Simulation summary

Calculations on La on Rb's site in RbLaW2O8 (C2/m) with HSE yield a (1+/2+) CTL above the VBM of 3.97 eV, a (1+/2+) CTL below the CBM of 1.23 eV, a (1-/1+) CTL above the VBM of 4.25 eV and a (1-/1+) CTL below the CBM of 0.95 eV.
Calculations on Ag2O21P6Ta2 (P6_3/m, no. 176) with r2SCAN shifted to the HSE06 gap yield a direct absorption onset at α = 1 μm⁻¹ of 3.58 eV, a calculated absorption onset relative to the band gap of 0.15 eV, a direct absorption onset at α = 10 μm⁻¹ of 3.69 eV, an α_dir(589 nm) of 0.00 per μm and a maximum theoretical PV efficiency for a 0.5-micrometer-thick absorber (direct absorption only) of 1.0 %.
Calculations on Ba6I2SeTe3 (C2/m, no. 12) with r2SCAN+rVV10 yield a plasma frequency of 3.02 eV, a root-mean-square Fermi velocity of 6.47 ×10⁵ m/s, a product of resistivity and mean free path of 35.9 ×10⁻¹⁶ Ω m², a minimum plasma frequency of 2.78 eV, a maximum Drude plasma frequency of 3.15 eV and a ρλ product along the best axis of 33.4 ×10⁻¹⁶ Ω m².
Calculations on AgS2Y (Imma, no. 74) with r²SCAN yield an energy above hull (E_hull) of 24 meV atom⁻¹, an atomisation energy per atom of 4.77 eV atom⁻¹ and a calculated density of 4.90 g/cm3.
With HSE, we obtain for Fe2O12Se3 (P2_1/c, no. 14) an optical dielectric constant of 3.44, a refractive index of 1.85, a birefringence Δn of 0.031, a below-bandgap Fresnel reflectance of 0.090 and an electronic polarisability of 24.7 Å³ per formula unit.
With r2SCAN+D3(BJ)-ATM, we obtain for ordered K0.5Rb0.5HF2 (I422, no. 97) (at 4 GPa) a volume per atom of 12.9 Å³/atom.
With r²SCAN, we obtain for AlCrTi (Amm2, no. 38) a magnetization M of 0.00 μ_B/atom.
Calculations on F5PbYb (C2/c, no. 15) with r²SCAN yield a width of the fully spin-polarized energy window below the VBM of 0.53 eV and an opposite-spin CBM relative to the overall CBM of 3.88 eV.
With r²SCAN, we obtain for CrB-type YCo (Cmcm) a magnetization M of 0.00 μ_B/atom. Measurements on YCo (amorphous) find a saturation moment per atom of 0.3 μB (film, 4.2 K).
With r²SCAN, we obtain for AgBiSCl2 (Cmcm) a slope of ω(P) for the highest-energy phonon of 8.6 cm-1/GPa, a −∂ln ν/∂ln V for the topmost phonon mode of 1.08, a minimum mode Grüneisen parameter for frequencies at or above 50 cm-1 of -1.6 and a volumetric elastic modulus of 39 GPa.
Calculations on AgSbTe (C2/m) with r2SCAN+rVV10 yield a L* of 77, an a* of 0.00, a CIE b* of -2 and a C*ab of 2.
With r²SCAN, we obtain for BaNiSn (P2_1/c, no. 14) a volume per atom of 27.6 Å³/atom.
Calculations on interstitial aluminum (Al_i) in AlO4V (P-1, no. 2) (in the growth that favours it most) with r2SCAN with HSE06 band edges yield a defect formation energy of the +3 charge state for EF at the valence band edge of -4.84 eV, a defect formation energy of the +2 charge state for EF at the valence band edge of -3.09 eV, a defect formation energy of the +1 charge state for EF at the valence band edge of 0.04 eV and a defect formation energy of the 0 charge state for EF at the valence band edge of 3.54 eV.
Calculations on Hf3ScTa2 (P-62m, no. 189) with r²SCAN yield a volume per atom of 21.0 Å³/atom.
With r²SCAN, we obtain for Au3Pd12Sb (P4/mmm, no. 123) a volume per atom of 15.7 Å³/atom.
With GGA-PBEsol, we obtain for a neutral oxygen interstitial (O_i) in Ba6GaSb2 (P31m, no. 157) (27-atom cell, from the pure elements) an E_f of -4.80 eV.
Calculations on Ni (001) on an AlF3 (01−12) (rhombohedral trifluoride structure) substrate with r2SCAN+rVV10 (remark: this method failed a lab check: a work of adhesion's change between two substrates) yield an ideal work of separation (W_sep) of 0.550 J/m^2, a work of adhesion (limited to the metal's work of cohesion) of 0.552 J/m^2 and an angle of contact of 144 °.
Calculations on Ga2Al2As3Sb (Amm2) with optB88-vdW (remark: doubtful: the gap is so narrow that the bands may be crossed or inverted) yield a calculated VBM–CBM gap of 0.14 eV.
With r²SCAN, we obtain for La6Mg22Al (Fm-3m) a one-dimensional r.m.s. amplitude of vibration of lanthanum atoms at 298 K of 0.133 Å, a one-dimensional r.m.s. amplitude of vibration of magnesium atoms at 298 K of 0.119 Å and a one-dimensional r.m.s. amplitude of vibration of aluminum atoms at 298 K of 0.143 Å.
Calculations on Mg3Pt12Sc (P4/mmm, no. 123) with r²SCAN yield an intensity reflection coefficient at 450 nm of 67 %, an intensity reflection coefficient at 550 nm of 64 %, an intensity reflection coefficient at 633 nm of 55 % and an intensity reflection coefficient at 650 nm of 56 %.
Calculations on ordered ScTe0.75Se0.25 (Cmmm, no. 65) (-2.4% uniaxial strain along [100]) with SCAN yield a density of states N(E) averaged over approximately EF ± 0.2 eV of 0.591 states/eV per atom.
Calculations on Ag5Al2 (I4/mmm, no. 139) with HSE yield a calculated VBM–CBM gap of 0.00 eV.
With r2SCAN+rVV10, we obtain for Fm-3m GdSb(100) on P-3m1 Ge2Sb2Te5(0001) (remark: this method failed a lab check: work of separation) a separation work of 0.44 J/m^2.
Calculations on ordered MgW0.5Mo0.5O3 (P1, no. 1) with r2SCAN+U yield a magnetization M of 0.00 μ_B/atom.
Calculations on PrS6Y3 (P2_1/m, no. 11) (at 300 K) with r²SCAN yield a phonon frequency at 50% of cumulative κ_lat (grain size 100 nm) of 66 cm⁻¹ and a phonon frequency at 90% of cumulative κ_lat (grain size 100 nm) of 142 cm⁻¹.
With r2SCAN+rVV10, we obtain for trigonal Co2AlSi2 (01-11) on a rhombohedral GeSb2Te4 (0001) substrate (remark: this method failed a lab check: work of separation) a separation work of 0.83 J/m^2.
Calculations on FeLi2O3 (C2/m, no. 12) with r2SCAN+U shifted to the HSE06 gap yield a calculated absorption onset relative to the band gap of 0.13 eV, a direct absorption onset at α = 10 μm⁻¹ of 3.22 eV, an α_dir(589 nm) of 0.00 per μm and a maximum theoretical PV efficiency for a 0.5-micrometer-thick absorber (direct absorption only) of 13.4 %.
Calculations on BeMoO4 (F-43m, no. 216) with GGA-PBEsol yield a magnetization M of 0.00 μ_B/atom.
With r2SCAN+rVV10, we obtain for the 119Sn Mössbauer spectrum of Br12Cd3Rb4Sn (Im-3m, no. 229) a δIS (Sn, rel. to CaSnO3 or SnO2) of 4.02 mm/s and a QS(Sn) of 0.00 mm/s.
With r²SCAN, we obtain for Al5N2P2As (R3m) a density of states N(E) averaged over approximately EF ± 0.2 eV of 0.030 states/eV per atom.
With r2SCAN+U, we obtain for CuZnCoF6 (C2/c) an energy offset ΔE to the next same-spin valence band of 0.00 eV.
With r2SCAN+rVV10, we obtain for a self-trapped electron in Ba4O3 (P-43m) (remark: no self-trapped carrier was found) a polaron stabilization energy of 0.00 eV.